N replacing S (N_S) in Rb2GeS3 (space group C2/m, No. 12) (4g site at (0, 0.26, 0)) was studied in r2SCAN+rVV10 with HSE06 band edges, where its ZPL position for electron capture by a center of charge 0 equals 1.71 eV, its lattice reorganization energy λ (e⁻ capture, initial q = 0) equals 0.78 eV, its ⟨ħω⟩ (e⁻ capture, initial q = 0) equals 41 meV, its Huang–Rhys factor S (lower bound, electron capture, q = 0) equals 19.1, its classical NMP barrier (e⁻ capture, initial charge state 0) equals 0.28 eV and its luminescence peak if a centre of charge 0 captures an electron radiatively equals 0.93 eV.

A Sr antisite on the Bi site (Sr_Bi) in SrBi2O6 (space group P-31m, No. 162) was studied in r2SCAN with HSE06 band edges (remark: further charges may be stable), where its no-phonon line energy for hole trapping by the defect in charge state +2 equals 1.51 eV, its reorganization energy for hole capture by the q = +2 defect equals 1.08 eV, its average phonon energy for hole capture in charge state +2 equals 32 meV, its lower bound on the Huang–Rhys factor S for hole capture in charge state +2 equals 33.5 and its classical hole capture barrier (q = +2) equals 0.04 eV.

An interstitial H atom (H_i) in vacancy-ordered double perovskite cesium tellurium iodide was studied in r2SCAN+rVV10 with HSE06 band edges (remark: further charges may be stable), where its no-phonon line energy for hole trapping by the defect in charge state 0 equals 1.00 eV, its reorganization energy for hole capture by the q = 0 defect equals 0.45 eV, its average phonon energy for hole capture in charge state 0 equals 14 meV, its lower bound on the Huang–Rhys factor S for hole capture in charge state 0 equals 33.1, its classical hole capture barrier (q = 0) equals 0.17 eV and its emission peak energy for radiative hole capture in charge state 0 equals 0.55 eV.

F on O's site in C12H12Br2CdN2O2 (space group P-1) was studied in r2SCAN+rVV10 with HSE06 band edges, where its no-phonon line energy for hole trapping by the defect in charge state 0 equals 1.88 eV, its reorganization energy for hole capture by the q = 0 defect equals 0.39 eV, its average phonon energy for hole capture in charge state 0 equals 134 meV, its classical hole capture barrier (q = 0) equals 1.43 eV, its emission peak energy for radiative hole capture in charge state 0 equals 1.49 eV and its emission linewidth at 300 K for hole capture by the 0 charge state equals 0.54 eV.